Computed values

monoclinic WMoN (C2/m)
functional: r2SCAN+SOC
unit cell volume: 144.0 Å³
number of formula units Z: 4